First-principles data

r2SCAN meta-GGA gives Li2HgSiSe4 in I-42m a unit cell volume (16 atoms) of 384.5 Å³. PET-OMat-S (machine-learned potential) predicts that Li3Au5 in P3m1 has a cell volume (8 atoms) of 136.5 Å³. r2SCAN meta-GGA predicts that AuCoS2 in P63/mmc has a cell volume V of 134.8 Å³ and a number of atoms in the cell of 8. HSE06 hybrid DFT predicts that Fe2Pd3Zn in P4/mmm has a unit cell volume of 86.86 Å³, a number of atoms in the cell of 6 and a volume per atom of 14.48 Å³.